Simulation summary

crystal	symmetry	method	result
Ni5RuZn4	#123	DFT-r2SCAN	EFG tensor eigenvalue Vzz for Ru -1.10 ×10²¹ V/m²; ηQ(Ru) 0.00; magnitude of e²qQ/h at the Ru site 12.2 MHz; highest NQR transition frequency for Ru 3.67 MHz
CuMnS2	#115	DFT-r2SCAN	EFG tensor eigenvalue Vzz for Cu -0.71 ×10²¹ V/m²; ηQ(Cu) 0.00; magnitude of e²qQ/h at the Cu site 3.79 MHz; highest NQR transition frequency for Cu 1.89 MHz; EFG tensor eigenvalue Vzz for Mn 0.10 ×10²¹ V/m²; ηQ(Mn) 0.00
NiRuS4	#14	DFT-r2SCAN	EFG tensor eigenvalue Vzz for Ni -2.09 ×10²¹ V/m²; ηQ(Ni) 0.25; magnitude of e²qQ/h at the Ni site 8.18 MHz; highest NQR transition frequency for Ni 4.13 MHz; EFG tensor eigenvalue Vzz for Ru -3.84 ×10²¹ V/m²; ηQ(Ru) 0.18
Ag2GeHgSe2Te2	#42	r2SCAN+rVV10	EFG tensor eigenvalue Vzz for Ag 3.59 ×10²¹ V/m²
F6NaRhZn	#163	DFT-r2SCAN	EFG tensor eigenvalue Vzz for Na -0.103 ×10²¹ V/m²; ηQ(Na) 0.00; magnitude of e²qQ/h at the Na site 0.260 MHz; highest NQR transition frequency for Na 0.130 MHz; EFG tensor eigenvalue Vzz for Zn 2.21 ×10²¹ V/m²; ηQ(Zn) 0.00
SSc6Se2	#14	DFT-r2SCAN	EFG tensor eigenvalue Vzz for Se 3.81 ×10²¹ V/m²; ηQ(Se) 0.22; EFG tensor eigenvalue Vzz for S 1.98 ×10²¹ V/m²; ηQ(S) 0.54; magnitude of e²qQ/h at the S site 3.32 MHz; highest NQR transition frequency for S 1.74 MHz
GeMn3Ti2	#194	DFT-r2SCAN	EFG tensor eigenvalue Vzz for Ti -1.52 ×10²¹ V/m²; ηQ(Ti) 0.58; magnitude of e²qQ/h at the Ti site 9.07 MHz; highest NQR transition frequency for Ti 1.87 MHz; EFG tensor eigenvalue Vzz for Mn -3.62 ×10²¹ V/m²; ηQ(Mn) 0.61
GaOSnY4	#63	DFT-r2SCAN	EFG tensor eigenvalue Vzz for Ga -3.44 ×10²¹ V/m²; ηQ(Ga) 0.58; magnitude of e²qQ/h at the Ga site 14.2 MHz; highest NQR transition frequency for Ga 7.51 MHz; EFG tensor eigenvalue Vzz for Sn 4.41 ×10²¹ V/m²; ηQ(Sn) 0.84